{"compound": "Hf3ZrO8", "space_group": "P-1", "system": "electron self-trapping", "method": "r2SCAN meta-GGA", "energy gain upon self-trapping [eV]": 0.29, "level position below the CBM [eV]": 1.00, "distortion energy E_dist [eV]": 0.71}
{"compound": "Sr4SbAsO", "space_group": "I4mm", "system": "electron self-trapping", "method": "r²SCAN+rVV10", "remark": "no self-trapped carrier was found", "energy gain upon self-trapping [eV]": 0.00}
{"compound": "CaAl2Si2-type BaMg2As2", "system": "electron self-trapping", "method": "r²SCAN+rVV10", "remark": "no self-trapped carrier was found", "energy gain upon self-trapping [eV]": 0.00}
{"compound": "C9H10N4S2", "space_group": "P-1", "system": "hole self-trapping", "method": "r²SCAN+rVV10", "energy gain upon self-trapping [eV]": 0.22, "energy level above the valence band maximum [eV]": 0.64, "distortion energy E_dist [eV]": 0.42}
{"compound": "AgHg2AlS4", "space_group": "I-42m", "system": "electron self-trapping", "method": "r2SCAN meta-GGA", "remark": "no self-trapped carrier was found", "energy gain upon self-trapping [eV]": 0.00}
{"compound": "Bi2Si3O9", "space_group": "P63/m", "system": "self-trapped electron", "method": "r2SCAN meta-GGA", "energy gain upon self-trapping [eV]": 0.46, "level position below the CBM [eV]": 1.81, "distortion energy E_dist [eV]": 1.35}
{"compound": "Ba2MgGa2P4", "space_group": "C2/m", "system": "self-trapped hole", "method": "r2SCAN meta-GGA", "remark": "no self-trapped carrier was found", "energy gain upon self-trapping [eV]": 0.00}
{"compound": "Ba2Y(CO3)2F3", "space_group": "Pbcn", "system": "hole self-trapping", "method": "r2SCAN meta-GGA", "energy gain upon self-trapping [eV]": 1.07, "energy level above the valence band maximum [eV]": 2.44, "distortion energy E_dist [eV]": 1.37, "hopping energy barrier E_hop [eV]": 0.30}